Calculated properties

When hexagonal C2Cr4GaZn [P-6m2] is calculated with r²SCAN, the mean Bader charge on chromium atoms is 1.02 e, the mean Bader charge on zinc atoms is -0.42 e, the mean Bader charge on gallium atoms is -0.47 e and the mean Bader charge on carbon atoms is -1.60 e. When orthorhombic GaLa6Pd2 [Immm] is calculated with r²SCAN, the mean Bader charge on lanthanum atoms is 0.85 e, the mean Bader charge on palladium atoms is -1.68 e and the mean Bader charge on gallium atoms is -1.74 e. We ran r²SCAN on triclinic Au4CuSi [P-1] and found that its mean Bader charge on copper atoms is 0.37 e, its mean Bader charge on gold atoms is -0.32 e and its mean Bader charge on silicon atoms is 0.92 e. We ran r²SCAN on Mg2GaTaN4 [Pmn21] and found that its mean Bader charge on magnesium atoms is 1.70 e, its mean Bader charge on gallium atoms is 1.65 e, its mean Bader charge on tantalum atoms is 2.49 e and its mean Bader charge on nitrogen atoms is -1.89 e. When trigonal FrO8S2V [P-3] is calculated with r²SCAN+U, the mean Bader charge on francium atoms is 0.95 e, the mean Bader charge on vanadium atoms is 2.09 e, the mean Bader charge on sulfur atoms is 4.11 e and the mean Bader charge on oxygen atoms is -1.41 e. When monoclinic BaRb2Se4Th [P2/m] is calculated with r²SCAN+rVV10, the mean Bader charge on rubidium atoms is 0.79 e, the mean Bader charge on barium atoms is 1.42 e, the mean Bader charge on thorium atoms is 2.26 e and the mean Bader charge on selenium atoms is -1.32 e. When tetragonal CdCeO8P2 [I-4m2] is calculated with r²SCAN, the mean Bader charge on cerium atoms is 2.55 e, the mean Bader charge on cadmium atoms is 1.50 e, the mean Bader charge on phosphorus atoms is 3.87 e and the mean Bader charge on oxygen atoms is -1.47 e. We ran r²SCAN on tetragonal Ti5Zn3 [P4/mmm] and found that its mean Bader charge on zinc atoms is -1.11 e. When monoclinic MgPS2Se [C2/m] is calculated with r²SCAN+rVV10, the mean Bader charge on magnesium atoms is 1.69 e, the mean Bader charge on phosphorus atoms is 0.98 e, the mean Bader charge on selenium atoms is -0.69 e and the mean Bader charge on sulfur atoms is -0.99 e. When orthorhombic Cl6Cs2LiTi [Immm] is calculated with r²SCAN+U+rVV10, the mean Bader charge on cesium atoms is 0.87 e, the mean Bader charge on lithium atoms is 0.92 e, the mean Bader charge on titanium atoms is 1.94 e and the mean Bader charge on chlorine atoms is -0.77 e. We ran r²SCAN on tetragonal Co9MoTa2 [P4/mmm] and found that its mean Bader charge on tantalum atoms is 1.27 e, its mean Bader charge on molybdenum atoms is 0.72 e and its mean Bader charge on cobalt atoms is -0.36 e. We ran r²SCAN+rVV10 on triclinic Br3H4NZn [P1] and found that its mean Bader charge on nitrogen atoms is -1.15 e, its mean Bader charge on hydrogen atoms is 0.48 e, its mean Bader charge on zinc atoms is 1.02 e and its mean Bader charge on bromine atoms is -0.60 e. When orthorhombic Ca3MgSn2 [Ibam] is calculated with r²SCAN, the mean Bader charge on calcium atoms is 1.33 e, the mean Bader charge on magnesium atoms is 1.37 e and the mean Bader charge on tin atoms is -2.69 e. We ran r²SCAN on Ca2IrGa3 [R-3m] and found that its mean Bader charge on calcium atoms is 1.31 e, its mean Bader charge on iridium atoms is -1.46 e and its mean Bader charge on gallium atoms is -0.39 e. When Fr2RbAsCl6 [Fm-3m] is calculated with r²SCAN+rVV10, the mean Bader charge on francium atoms is 0.90 e, the mean Bader charge on rubidium atoms is 0.84 e, the mean Bader charge on arsenic atoms is 1.39 e and the mean Bader charge on chlorine atoms is -0.67 e. When Ba5ScS6 [C2/m] is calculated with r²SCAN+rVV10, the mean Bader charge on barium atoms is 1.38 e, the mean Bader charge on scandium atoms is 1.86 e and the mean Bader charge on sulfur atoms is -1.46 e. We ran r²SCAN+rVV10 on orthorhombic Se2Te [Cmmm] and found that its mean Bader charge on tellurium atoms is 0.47 e and its mean Bader charge on selenium atoms is -0.24 e. When triclinic C6H6CeNO8S [P-1] is calculated with r²SCAN+rVV10, the mean Bader charge on nitrogen atoms is -0.71 e, the mean Bader charge on hydrogen atoms is 0.31 e, the mean Bader charge on cerium atoms is 2.32 e, the mean Bader charge on carbon atoms is 0.44 e, the mean Bader charge on oxygen atoms is -1.27 e and the mean Bader charge on sulfur atoms is 4.08 e. We ran r²SCAN+U on AgCu2SiF8 [P-1] and found that its mean Bader charge on silver atoms is 0.80 e, its mean Bader charge on copper atoms is 1.14 e, its mean Bader charge on silicon atoms is 3.42 e and its mean Bader charge on fluorine atoms is -0.81 e. We ran r²SCAN on trigonal CsF6GaPb [P312] and found that its mean Bader charge on cesium atoms is 0.95 e, its mean Bader charge on lead atoms is 1.61 e, its mean Bader charge on gallium atoms is 2.18 e and its mean Bader charge on fluorine atoms is -0.79 e. When rhombohedral AlCu2PdSc4 [R-3m] is calculated with r²SCAN, the mean Bader charge on scandium atoms is 1.48 e, the mean Bader charge on palladium atoms is -2.03 e, the mean Bader charge on copper atoms is -1.37 e and the mean Bader charge on aluminum atoms is -1.14 e. We ran r²SCAN+rVV10 on monoclinic C7H6N4Zn [C2/c] and found that its mean Bader charge on zinc atoms is 1.25 e, its mean Bader charge on carbon atoms is 0.26 e, its mean Bader charge on nitrogen atoms is -0.86 e and its mean Bader charge on hydrogen atoms is 0.06 e. When monoclinic Cl6CuRe [C2/m] is calculated with r²SCAN+rVV10, the mean Bader charge on copper atoms is 0.97 e, the mean Bader charge on rhenium atoms is 1.83 e and the mean Bader charge on chlorine atoms is -0.47 e. When orthorhombic AgF6Sr2 [Cmce] is calculated with r²SCAN, the mean Bader charge on silver atoms is 1.25 e, the mean Bader charge on strontium atoms is 1.73 e and the mean Bader charge on fluorine atoms is -0.79 e. When orthorhombic AgPd5Zn6 [Cmmm] is calculated with r²SCAN, the mean Bader charge on palladium atoms is -0.48 e, the mean Bader charge on silver atoms is -0.19 e and the mean Bader charge on zinc atoms is 0.43 e. When orthorhombic Nb2Rh5Ta [Pbam] is calculated with r²SCAN, the mean Bader charge on tantalum atoms is 1.32 e, the mean Bader charge on niobium atoms is 1.36 e and the mean Bader charge on rhodium atoms is -0.81 e. We ran r²SCAN on trigonal Cs2F6Re [P-3m1] and found that its mean Bader charge on cesium atoms is 0.94 e, its mean Bader charge on rhenium atoms is 2.51 e and its mean Bader charge on fluorine atoms is -0.73 e. When orthorhombic Cs2Ni2PtSe4 [Fmmm] is calculated with r²SCAN+rVV10, the mean Bader charge on cesium atoms is 0.78 e, the mean Bader charge on nickel atoms is 0.36 e, the mean Bader charge on platinum atoms is -0.14 e and the mean Bader charge on selenium atoms is -0.54 e. We ran r²SCAN+rVV10 on monoclinic S3SiTl2 [C2/m] and found that its mean Bader charge on thallium atoms is 0.64 e, its mean Bader charge on silicon atoms is 2.68 e and its mean Bader charge on sulfur atoms is -1.32 e. We ran r²SCAN+rVV10 on monoclinic Cd2Cs2HgSe4 [C2/m] and found that its mean Bader charge on cesium atoms is 0.79 e, its mean Bader charge on mercury atoms is 0.46 e, its mean Bader charge on cadmium atoms is 0.76 e and its mean Bader charge on selenium atoms is -0.89 e. When tetragonal BC4N4Rb [I4_1/a] is calculated with r²SCAN, the mean Bader charge on rubidium atoms is 0.92 e, the mean Bader charge on boron atoms is 2.13 e, the mean Bader charge on carbon atoms is 0.59 e and the mean Bader charge on nitrogen atoms is -1.35 e. We ran r²SCAN on Ca5Pd4Au [P4/mmm] and found that its mean Bader charge on calcium atoms is 1.34 e, its mean Bader charge on palladium atoms is -1.36 e and its mean Bader charge on gold atoms is -1.29 e.